| Compound | Space group | Functional | Result |
|---|---|---|---|
| orthorhombic C1 Fe4 | Cmmm | r²SCAN | cell volume 106.2 Å³; number of atoms in the cell 10 |
| monoclinic Cu2 Hg1 S4 Sn1 | C2 | r²SCAN | unit cell volume 341.4 Å³; number of atoms in the cell 16 |
| tetragonal Al1 Be4 Np2 Si3 | P-4m2 | r²SCAN | unit cell volume (Z = 1) 146.9 Å³; volume per atom 14.69 Å³ |
| BiSc3In2N6 | P3m1 | rev-vdW-DF2 | unit cell volume (12 atoms) 152.4 Å³ |
| orthorhombic Ge1 O7 Sc2 Si1 | Imma | SevenNet-l3i5 (machine-learned potential) | conventional cell volume (44 atoms) 436.1 Å³; volume per atom 9.911 Å³ |
| monoclinic C12H8N6O2S | C2/c | r²SCAN+rVV10 | unit cell volume 1177 Å³; number of atoms in the cell 116; volume per atom 10.15 Å³ |
| cubic Al5 Au1 S8 | F-43m | r²SCANh | cell volume V 1025 Å³; number of formula units Z 4 |
| tetragonal Ca1 Pt1 Si3 | I4mm | r²SCAN | conventional cell volume 175.7 Å³; number of formula units Z 2; volume per atom 17.57 Å³ |
| orthorhombic B4 Ir5 Sr2 | Fmmm | r²SCAN | conventional cell volume 634.9 Å³; number of atoms in the cell 44; volume per atom 14.43 Å³ |
| 1T-hafnium diselenide | - | optB88-vdW | unit cell volume 76.41 Å³; number of atoms in the cell 3 |
| cubic Ge1 K2 Si1 | P23 | r²SCAN | cell volume 2042 Å³; number of formula units Z 16; volume per atom 31.91 Å³ |
| rhombohedral Bi2 Se1 Te2 | R-3m | LDA | unit cell volume (hexagonal axes) 472.6 Å³; number of formula units Z 3 |